Computed values

| compound | space group | functional | result |
|---|---|---|---|
| rock-salt indium(II) telluride | - | DFT-PBEsol | unit cell volume (Z = 4) 233.9 Å³ |
| C3H7NO5 | P21/c, #14 | r²SCAN+rVV10 | unit-cell volume (Z = 4) 519.7 Å³ |
| ordered Hf0.5Ti0.5O2 | P4/nbm, #125 | DFT-PBEsol | unit-cell volume 122.7 Å³; number of atoms in the cell 12 |
| β-manganese(II) pyrovanadate | C2/m, #12 | r²SCAN+U | cell volume V 279.6 Å³; number of formula units Z 2; volume per atom 12.71 Å³ |
| 2H-aluminium phosphide | - | DFT-PBE | unit-cell volume 83.50 Å³; number of formula units Z 2 |
| K2Y2ZrS6 | C2/m, #12 | r²SCAN+rVV10 | unit-cell volume 584.3 Å³; number of formula units Z 2 |
| Hf3TaN3 | R3m, #160 | DFT-r2SCAN | volume of the unit cell (hexagonal axes) 271.4 Å³; number of formula units Z 3 |
| Sr2CuAl | R3m | PET-OMat-S (machine-learned potential) | volume of the conventional unit cell (hexagonal axes) 402.7 Å³; number of atoms in the cell 12 |